{"compound": "InGaBAlP4", "space_group": "Pm", "method": "r²SCAN", "cell volume V [Å³]": 154.4, "number of atoms in the cell": 8, "volume per atom [Å³]": 19.30}
{"compound": "In3W", "space_group": "Fm-3m", "method": "PBEsol", "volume of the conventional unit cell (Z = 4) [Å³]": 329.9}
{"compound": "InCuO", "space_group": "Cmme", "method": "PBE", "remark": "doubtful: it relaxed to a cell whose proportions differ from the given one's by over 8%", "cell volume [Å³]": 228.1, "number of atoms in the cell": 12}
{"compound": "Ge2C", "space_group": "I-4m2", "method": "LDA", "volume of the conventional unit cell (Z = 4) [Å³]": 179.2, "volume per atom [Å³]": 14.94}
{"compound": "Cs2SnTeSe2", "space_group": "C2/m", "method": "r2SCAN+rVV10", "unit-cell volume (Z = 4) [Å³]": 1023}
{"compound": "LiSr2SiH", "space_group": "P63/mmc", "method": "HSEsol", "volume of the conventional unit cell (10 atoms) [Å³]": 226.5, "volume per atom [Å³]": 22.65}
{"compound": "MoSi3C4", "space_group": "P-43m", "method": "PBE", "remark": "not the ground state", "volume of the unit cell [Å³]": 91.31, "number of atoms in the cell": 8}
{"compound": "BaAgGaGe2", "space_group": "I-4m2", "method": "PET-MAD-S 1.6 (machine-learned potential)", "unit cell volume (10 atoms) [Å³]": 227.8}
{"compound": "bcc elemental antimony", "method": "TPSS", "unit cell volume [Å³]": 53.24, "number of atoms in the cell": 2}
{"compound": "TiMoCN", "space_group": "R3m", "method": "SevenNet-l3i5 (machine-learned potential)", "conventional cell volume (hexagonal axes) [Å³]": 122.5, "number of formula units Z": 3}
{"compound": "TaW6Cu", "space_group": "P4/mmm", "method": "EAM (force field)", "unit-cell volume (8 atoms) [Å³]": 126.8}
{"compound": "MgZrIrMn", "space_group": "F-43m", "method": "PBEsol", "unit cell volume (Z = 4) [Å³]": 260.0}